| Crystal | Symmetry | Case | Theory | Remark | Result |
|---|---|---|---|---|---|
| BeMgH<sub>2</sub>F<sub>2</sub> | C2, monoclinic | - | PET-MAD-S 1.6 (machine-learned potential) | doubtful: the cell and its end members may not have kept one structure | BeHF–MgHF mixing energy (I212121 endmembers as reference) -15.36 meV atom⁻¹ |
| crystalline Y/HfO<sub>2</sub> | - | - | r2SCAN with HSE06 band edges | a learned potential made the glass; doubtful | p-SBH 4.582 eV |
| lithium lead chloride LiPbCl<sub>3</sub> | Pnma, orthorhombic | - | r²SCAN | - | magnetic moment 0.0 μB per atom |
| wurtzite-stannite MgCu<sub>2</sub>SiSe<sub>4</sub> | - | Gd<sub>Cu</sub> | r2SCAN with HSE06 band edges | 4f levels left out | transition level (0/2-) above E<sub>v</sub> 1.89 eV; transition level (0/2-) below E<sub>c</sub> 0.21 eV |
| zirconium cobalt germanide Zr<sub>4</sub>Co<sub>3</sub>Ge | Pm, monoclinic | - | r²SCAN | - | volume per atom 17 Å³ per atom |
| Sr<sub>2</sub>Ag intermetallic | Pnnm, orthorhombic | - | HISS | - | volume per atom 46 Å³ per atom |
| LiPt intermetallic | P-6m2, hexagonal | - | r²SCAN | - | E<sub>form</sub> -0.6 eV/atom |
| LiNbO3-type TiNiO<sub>3</sub> | - | - | r2SCAN+U | - | frequency of the highest phonon mode 774 1/cm; average phonon wavenumber 375 1/cm; Θ<sub>D</sub> from the first moment of the phonon DOS 720 K; width of the largest phonon bandgap 85 1/cm; zero-point vibrational energy (ZPVE) 69.8 meV atom⁻¹; specific heat c<sub>v</sub> at 298 K 0.608 J/(g K) |